Calculated properties

CoK2O3 (space group Cmcm) | r2SCAN+U | splitting between the top valence band and the next same-spin band 0.24 eV
CrPdF6 (space group P-1) | r2SCAN+U | splitting between the top valence band and the next same-spin band 0.21 eV
V2WC2 (space group R-3m), at the lattice parameters of TiV2C2 | GGA-PBEsol (remark: without LO-TO splitting) | top zone-centre optical mode 677 cm^-1
RbInIBr (space group P4/mmm) | r2SCAN+rVV10 | electron DOS mass mde 0.68 m₀ | Nc at room temperature 1.4e+19 per cm³ | energy separation between the two lowest conduction bands 0.62 eV | hole effective mass mh* 0.34 m₀ | hole density-of-states effective mass 0.59 m₀ | effective density of states in the valence band at room temperature 1.1e+19 per cm³
Zn2GeS2 (space group Imm2) | r²SCAN | bulk modulus K 75 GPa
InGdBa3S6 (space group R-3c) | r2SCAN+rVV10 | shortest In–S bond length 2.63 Å | shortest Gd–S bond length 2.79 Å | shortest Ba–S bond length 3.16 Å
InRh4Ba2Sb3 (space group P-4m2) | r²SCAN | formation energy from the elements -0.7 eV atom⁻¹
ZnSrBa2 (space group P4/mmm) | r²SCAN | shortest Ba–Zn bond length 3.52 Å | dNN(Sr–Sr) 4.18 Å
CoIrAl2 (space group P4/mmm) | r²SCAN | bulk modulus K 217 GPa
NpGa2 (space group Fd-3m) | r²SCAN | net magnetization 1.4 μ_B/atom
W2OsTe4 (space group P-1), temperature: 600, bands: hse06, carriers: electrons, doping: 19 | phonons at Γ and the response to a field (r2SCAN+rVV10) | static dielectric constant εs (AMSET input) 17.0 | effective POP energy 20 meV
Mn2NdBaO5 (space group P4/mmm) | r2SCAN+U | atomic volume 14 A^3/atom